1. La2ZrTiIr2 in Ibam: DFT-r2SCAN E above hull 22 meV atom⁻¹, cohesive energy 6.15 eV/atom, total DOS at the Fermi energy 1.04 per eV per atom, unrenormalised electronic heat capacity coefficient 14.70 mJ/(mol K²), mass density 9.37 g/cc, DFT+SOC formation energy -0.737 eV/atom
2. amorphous 44.9In2O3·55.1SnO2: r2SCAN+rVV10 (remark: a learned potential made the glass) S_vib at T = 300 K 2.56 k_B per atom, ZPE 63.6 meV atom⁻¹
3. AsNaS2 in P21/c: DFT-r2SCAN CV at 50 K 29.2 J/(mol K), CV at 100 K 59.2 J/(mol K), CV at 200 K 84.0 J/(mol K), CV at 298 K 92.0 J/(mol K), CV at 600 K 97.6 J/(mol K), CV at 1000 K 99.2 J/(mol K)
4. ordered Mg0.5Cd0.5Te in I-42d: PET-OMAD-S (machine-learned potential) lowest zone-center optical phonon frequency (negative if imaginary) 36.62 cm⁻¹, mean linear expansion coefficient α at 300 K 9.066 ppm/K, Gruneisen gamma at 300 K 0.869, Cp at 300 K 48.20 J/(mol K), S(298.15 K) 88.06 J/(mol K)
5. TaTiW14 in Cmmm: DFT-r2SCAN E above hull 10 meV atom⁻¹, cohesive energy 7.82 eV/atom, total DOS at the Fermi energy 0.34 per eV per atom, unrenormalised electronic heat capacity coefficient 13.0 mJ/(mol K²), mass density 18.21 g/cc, DFT+SOC formation energy -0.049 eV/atom
6. LaO6Ti2Y in P4/mmm, on the lattice of LaYSc2O6: PBEsol+DMFT linear specific heat coefficient γ 16.92 mJ/(mol K²)
7. CaO11P4 in P21/c: DFT-r2SCAN S_vib(50 K) 26 J/(mol K), S_vib(100 K) 77 J/(mol K), S_vib(200 K) 178 J/(mol K), S_vib(298 K) 266 J/(mol K), S_vib(600 K) 470 J/(mol K), S_vib(1000 K) 653 J/(mol K)
8. AlCo2Cu2GaRu2 in P4mm, 1 + 1 superlattice: PBEsol+DMFT linear specific heat coefficient γ 41.488 mJ/(mol K²)